We ran r2SCAN+D4 on scandium oxyiodide (C2/m, no. 12) and found that its conventional cell volume is 541.4 Å³ and its number of formula units Z is 8.
We ran HSE06 hybrid DFT on BaCaMg2Au4Sn2 (C222, no. 21) and found that its conventional cell volume is 491.0 Å³, its number of atoms in the cell is 20 and its volume per atom is 24.55 Å³.
We ran r2SCAN+D3(BJ) on tetrafluorobenzene (P21/c, no. 14) and found that its conventional cell volume (Z = 2) is 261.6 Å³.
We ran optB86b-vdW on CaAgBr3 (R-3m, no. 166) and found that its conventional cell volume (hexagonal axes) is 906.6 Å³ and its number of formula units Z is 6.